According to r²SCAN, orthorhombic YZrIr2Ga4 (Amm2, no. 38) has an ε″ (interband, 3 eV) of 14 and an ε″ (interband, 5 eV) of 9.8.

According to r²SCAN, Sr2CaPd7B2 (R-3m) has an ε″ (interband, 3 eV) of 9.2 and an ε″ (interband, 5 eV) of 5.5.

At the r²SCAN level, ZrCuSn2 (P4/nmm) shows an ε″ (interband, 3 eV) of 21 and an ε″ (interband, 5 eV) of 11.

According to r²SCAN, hexagonal Sc5Pt9Si7 (P-6, no. 174) has an ε″ (interband, 3 eV) of 15 and an ε″ (interband, 5 eV) of 9.6.

At the r²SCAN level, Mo2Ni6Rh (C2/m) shows an ε″ (interband, 0.5 eV) of 79, an ε″ (interband, 0.75 eV) of 68, an ε″ (interband, 1 eV) of 52, an ε″ (interband, 1.25 eV) of 53, an ε″ (interband, 1.5 eV) of 58 and an ε″ (interband, 2 eV) of 53.

At the r²SCAN level, trigonal Nb3Ru3Ge2Si (P31m, no. 157) shows an ε″ (interband, 3 eV) of 20 and an ε″ (interband, 5 eV) of 10.

At the r²SCAN level, orthorhombic Ti3BO (Cmcm, no. 63) shows an ε″ (interband, 0.5 eV) of 56, an ε″ (interband, 0.75 eV) of 33, an ε″ (interband, 1 eV) of 30, an ε″ (interband, 1.25 eV) of 27, an ε″ (interband, 1.5 eV) of 21 and an ε″ (interband, 2 eV) of 17.

According to r²SCAN, monoclinic La3YS4 (C2/m, no. 12) has an ε″ (interband, 0.5 eV) of 21, an ε″ (interband, 0.75 eV) of 7.2, an ε″ (interband, 1 eV) of 3.6, an ε″ (interband, 1.25 eV) of 2.2, an ε″ (interband, 1.5 eV) of 1.9 and an ε″ (interband, 2 eV) of 1.8.